First-principles data

Crystal, Space group, Method, Curie temperature [K], Mean field temperature [K], Curie Weiss temperature [K], Magnon bandwidth [meV], Spin wave stiffness [meV Å²], Exchange stiffness [pJ/m]
SrAgZn2F8, I-4, DFT-r2SCAN, 1.1, 1.3, 1.3, 1.0, 5.7, 0.01